Simulation summary

[DFT-PBEsol] Al3As2Sb (space group I-4m2), -3% (001) biaxial strain: ΔE vs. the undeformed cell = 14.54 meV/atom, average in-plane stress (tensile positive) = -3.220 GPa
[DFT (r2SCAN)] LaY2 (space group C2/m): interstitial electron count per f.u. = 0.21
[r2SCAN+U] CaMnO12P3Ti (space group Cc): average on-site IFC (Ca) = 112 N/m, average on-site IFC (Mn) = 342 N/m, average on-site IFC (Ti) = 383 N/m, average on-site IFC (P) = 987 N/m, average on-site IFC (O) = 346 N/m
[hybrid DFT (HSE06)] silver gallium sulfide (AgGaS2) (space group R-3m): computed smallest direct gap = 2.359 eV [expt.: AgGaS2 (I-42d): band gap 2.7 eV (300 K, thermal gap)]
[DFT (r2SCAN)] TaMnCo4 (space group F-43m): L* (CIELAB colour) = 80, a* (CIELAB colour) = 2, colour coordinate b* = 3, CIELAB chroma = 4
[DFT-PBEsol] SiC (space group Imm2), +1.6% biaxial strain in the (100) plane, other dimensions held: ΔE vs. the undeformed cell = 9.274 meV/atom, average in-plane stress (tensile positive) = 8.361 GPa
[hybrid DFT (HSE06)] m-hafnium oxide, nearest-neighbor Cu_i–Y_Hf pair (remark: shallow levels aren't counted): maximum stable defect charge q = 2 e, most negative thermodynamically stable charge state = -2 e
[DFT (r2SCAN)] NaS2Sc (space group R-3m): ⟨ħω_LO⟩ = 45 meV
[DFT (r2SCAN)] Ba3ScSb2O9 (space group P-3m1): mean Bader charge on barium atoms = 1.59 e, mean Bader charge on scandium atoms = 2.11 e, mean Bader charge on antimony atoms = 2.71 e, mean Bader charge on oxygen atoms = -1.37 e
[r2SCAN+U ΔSCF, scaled to measurement] AlBr6La (space group C2/c): estimated E_abs (Ce³⁺, lowest 4f→5d) = 3.49 eV
[DFT (r2SCAN)] Ba2AgAu6Ga (space group R-3m): nearest-neighbour bond length d(Au–Ga) = 2.50 angstrom, nearest-neighbour bond length d(Ag–Au) = 2.71 angstrom, nearest-neighbour bond length d(Ba–Au) = 3.50 angstrom
[DFT (r2SCAN)] CuPd4Pt5 (space group P4/mmm): d ln μ/d ln V of the magnetic moment μ = 12.2, inverse volume compressibility = 219 GPa
[r2SCAN+rVV10 with HSE06 band edges] BeTe(100) with a La4Ti3O12(10-14) overlayer: barrier height for holes going from La4Ti3O12 to BeTe = -3.67 eV, barrier height for electrons going from BeTe to La4Ti3O12 = -1.56 eV
[DFT (r2SCAN)] Ca2O6PuRb3 (space group C2/m): ΔEf = -2.61 eV per atom
[r2SCAN and r2SCAN+rVV10] Ba4Se3S (space group R-3m): ion-clamped dielectric constant = 4.71, ionic part of the relative permittivity = 7.43, refraction index = 2.17, optical anisotropy Δn = 0.001, normal-incidence reflectivity from ε∞ = 0.136, electronic polarisability = 37.1 Å³ per formula unit
[DFT (r2SCAN)] Ti2Ga (space group P63/mmc), (11-20) surface: specific surface energy = 1.96 J/m^2
[DFT-PBEsol] Cd4Hg2SSe5 (space group P3m1) (remark: doubtful: two programs disagree under PBEsol): average lattice thermal conductivity at room temperature = 1.491 W/(m K), κ_lat ⊥ c at room temperature = 1.744 W/(m K), c-axis phonon thermal conductivity κph at room temperature = 0.985 W/(m K), direction-averaged lattice contribution to the thermal conductivity at room temperature with every element isotopically pure = 1.507 W/(m K)
[DFT (r2SCAN)] NdRh3Si2 (space group Imma): neodymium 5d density of states at the Fermi energy per eV per neodymium atom = 0.18, rhodium 4d density of states at the Fermi energy per eV per rhodium atom = 0.14, silicon 3p density of states at the Fermi energy per eV per silicon atom = 0.11
[r2SCAN shifted to the HSE06 gap] RaHf(AsO4)2 (space group C2/m): RI at 589 nm (along b) = 1.72, index of refraction at 589 nm along a principal axis tilted 11° from a = 1.74, index of refraction at 589 nm for light polarized 15° from the c-axis = 1.76
[r2SCAN+rVV10] La3NSe3 (space group Pnma): energy above hull (E_hull) = 0.0 meV/atom, energy of cohesion = 5.90 eV per atom, calculated density = 6.02 g/cc
[r2SCAN+rVV10] glassy Al-Hf-O (cation ratio Al:Hf = 62:38) (remark: a learned potential made the glass): mean Born effective charge (BEC) on aluminum atoms = 2.89 e, mean Born effective charge (BEC) on hafnium atoms = 4.66 e, mean Born effective charge (BEC) on oxygen atoms = -2.12 e
[r2SCAN+U] CoNiO9P2Zn (space group Pnma): magnetic moment on the nickel atom = -1.65 μB, magnetic moment on the cobalt atom = 2.17 μB
[r2SCAN+rVV10] F2FeSe2 (space group Cmmm) (remark: has imaginary modes; may be too low, without LO-TO splitting): phonon cutoff frequency = 562 cm-1
[r2SCAN+rVV10] In2La3RbTe3 (space group P3m1): bulk modulus B = 40 GPa
[DFT (r2SCAN)] C2NaO2Zr3 (space group R-3m): net magnetization = 0.00 Bohr magnetons per atom
[DFT (r2SCAN)] Al9Rh2 (space group P21/c), temp. 600 K (remark: metallic, and in good metals electrons carry most of the heat; the lattice part leaves out scattering by electrons, so may be too high): lattice thermal conductivity κL of an individual 100 nm crystallite along the a axis = 1.2 W/(m K), κL along b in a single 100 nm grain = 1.2 W/(m K), c-axis lattice thermal conductivity of a single 100 nm grain = 1.2 W/(m K)
[r2SCAN+rVV10] Hf3AlN(001)/AlGaN2(100) [wurtzite (11-20)] (remark: this method failed a lab check: work of separation): interfacial work of separation = 2.61 J/m^2
[DFT (r2SCAN)] MoPZr (space group P-62m): computed band-gap energy = 0.00 eV
[DFT (r2SCAN)] Ca3Ni4Si4 (space group Immm), (105) surface, no spin: specific surface energy = 1.19 J/m^2
[hybrid DFT (HSE06)] F6Hg3U (space group P-31m): computed band-gap energy = 0.00 eV
[r2SCAN+rVV10] BiBrCdSe2 (space group Pnma): a-axis hole mass mh,a = 1.4 m₀, mh* along c = 2.0 m₀, m*h,b = 2.2 m₀
[DFT (r2SCAN)] tungsten (W), migration of the Au_W–V_W pair: 3D migration energy barrier Em = 2.00 eV, highest transition state energy for dopant hopping = 0.74 eV, activation energy of the diffusion coefficient = 4.77 eV, vacancy formation energy = 3.67 eV, Eb(sol–vac) (attraction positive) = 0.90 eV